Calculated properties

We ran DFT (r2SCAN) on Sn4Cu8Ca3 (P63mc) and found that its energy above the ground-state hull is 5 meV atom⁻¹, its cohesive energy Ec is 3.67 eV per atom, its density of states at the Fermi level is 0.37 per eV per atom, its bare Sommerfeld coefficient is 13.1 mJ/(mol K²), its density is 6.67 g/cm³ and its ΔHf (incl. SOC) is -0.309 eV per atom.
We ran DFT (r2SCAN) on LaMnGe3 (P63/mmc) and found that its energy above the ground-state hull is 50 meV atom⁻¹, its cohesive energy Ec is 4.27 eV per atom, its density of states at the Fermi level is 0.42 per eV per atom, its bare Sommerfeld coefficient is 5.00 mJ/(mol K²) and its density is 6.80 g/cm³.
When Sn2ZnAu2 (P21/m) is calculated with DFT (r2SCAN), the energy above the ground-state hull is 80 meV atom⁻¹, the cohesive energy Ec is 3.04 eV per atom, the density of states at the Fermi level is 0.34 per eV per atom, the bare Sommerfeld coefficient is 4.05 mJ/(mol K²), the density is 11 g/cm³ and the ΔHf (incl. SOC) is -0.074 eV per atom.
When MnFeNi6 (P4/mmm) is calculated with DFT (r2SCAN), the energy above the ground-state hull is 0.0 meV atom⁻¹, the cohesive energy Ec is 4.65 eV per atom, the density of states at the Fermi level is 0.43 per eV per atom, the bare Sommerfeld coefficient is 8.00 mJ/(mol K²) and the density is 8.73 g/cm³.
We ran DFT (r2SCAN) on La3Ru4Sn13 (Pm-3n) and found that its energy above the ground-state hull is 0.0 meV atom⁻¹, its cohesive energy Ec is 4.42 eV per atom, its density of states at the Fermi level is 0.43 per eV per atom, its bare Sommerfeld coefficient is 20.0 mJ/(mol K²), its density is 8.26 g/cm³ and its ΔHf (incl. SOC) is -0.454 eV per atom.
When Ag6Sr2Ba (P6/mmm) is calculated with DFT (r2SCAN), the energy above the ground-state hull is 16 meV atom⁻¹, the cohesive energy Ec is 2.81 eV per atom, the density of states at the Fermi level is 0.36 per eV per atom, the bare Sommerfeld coefficient is 7.65 mJ/(mol K²) and the density is 6.40 g/cm³.
When Sn4FeMn (I422) is calculated with DFT (r2SCAN), the energy above the ground-state hull is 88 meV atom⁻¹, the cohesive energy Ec is 3.42 eV per atom, the density of states at the Fermi level is 0.46 per eV per atom, the bare Sommerfeld coefficient is 6.54 mJ/(mol K²), the density is 8.10 g/cm³ and the ΔHf (incl. SOC) is 0.074 eV per atom.
When CuY2S4 (P21/m) is calculated with DFT (r2SCAN), the energy above the ground-state hull is 92 meV atom⁻¹, the cohesive energy Ec is 5.13 eV per atom, the density of states at the Fermi level is 0.08 per eV per atom, the bare Sommerfeld coefficient is 1.26 mJ/(mol K²) and the density is 4.47 g/cm³.